Computed values

Calculations on TaV2Sn (space group No. 123) with r²SCAN yield an Im ε_inter at ħω = 0.5 eV of 24, an Im ε_inter at ħω = 0.75 eV of 26, an Im ε_inter at ħω = 1 eV of 31, an Im ε_inter at ħω = 1.25 eV of 30, an Im ε_inter at ħω = 1.5 eV of 29 and an Im ε_inter at ħω = 2 eV of 28.